Calculated properties

crystal	space group	functional	remark	result
IrNiSrAs<sub>2</sub>	I-4m2	r²SCAN	-	mean Bader charge on strontium atoms 1.42 e; mean Bader charge on nickel atoms 0.18 e; mean Bader charge on iridium atoms -0.62 e; mean Bader charge on arsenic atoms -0.49 e
Pb2MnUO6	R3	r2SCAN+U	-	maximum on-site magnetic moment 4.18 μ_B; volume magnetization μ<sub>0M</sub> 0.40 T; min(E<sub>non</sub>-FM) − E<sub>FM</sub> 1.4 meV per magnetic atom
Cu (110)/TiH<sub>2</sub> (112) stack	-	r2SCAN+rVV10	-	W<sub>sep</sub> 2.34 J/m²; closest atomic contact across the interface 1.79 Å; interfacial contact potential 1.19 eV
SrSnO3/Sr0.5Ca0.5HfO3 on SrSnO3(001)	-	a dielectric-dependent hybrid + SOC	this method failed a lab check: barrier for electrons	conduction band offset E<sub>c</sub>(second layer) − E<sub>c</sub>(first layer) 2.388 eV
ScTiAg4Al2	P4/mmm	r²SCAN	metallic, and in good metals electrons carry most of the heat	electronic part of the thermal conductivity at 300 K derived from the electrical resistivity via the W–F law 37 W/(m K); Pugh's ductility index (B/G) 3.30; compressional wave velocity 4.79 km s⁻¹; v<sub>t</sub> 2.22 km s⁻¹; mean acoustic wave velocity 2.51 km s⁻¹; Θ<sub>D</sub> 290 K; minimum lattice thermal conductivity 0.78 W/(m K)
B19 AuTi	Pmma	r²SCAN	-	√⟨u²⟩ per Cartesian component for Ti at 0 K 0.045 Å; √⟨u²⟩ per Cartesian component for Au at 0 K 0.032 Å
1T-Ta2CS2	P-3m1	PBEsol + SOC	-	T<sub>c</sub> (μ* = 0.10) 2.2 K; T<sub>c</sub> (μ* = 0.16) 0.68 K
ordered Mg<sub>0.25</sub>Zn<sub>0.75</sub>Te	I-42m	r2SCAN and r2SCAN+rVV10	signs depend on the cell's orientation	Pockels coefficient r<sub>63</sub> 3.18 pm/V; Pockels coefficient r<sub>41</sub> 3.15 pm/V
SbF<sub>3</sub>	P4/nmm	r2SCAN+rVV10	-	E<sub>exf</sub> per unit area 8.2 meV/Å²; exfoliation energy per atom 37 meV per atom; exfoliation energy from a more stable stacking 16.5 meV/Å²; monolayer ionization potential 7.05 eV
Fe<sub>2</sub>MnMgC	P4/mmm	r²SCAN	-	ρ<sub>calc</sub> 5.52 g cm⁻³
Sn<sub>2</sub>Ni<sub>2</sub>U	I4/mmm	r2SCAN, with independent particles	-	optical constant k of the film at 365 nm 1.95; index of refraction of the film at 365 nm 2.87
BaZn<sub>3</sub>C<sub>4</sub>O<sub>12</sub>	R32	r²SCAN	-	E<sub>hull</sub> 55 meV per atom; cohesive energy E<sub>c</sub> 5.29 eV per atom; ρ<sub>calc</sub> 4.34 g cm⁻³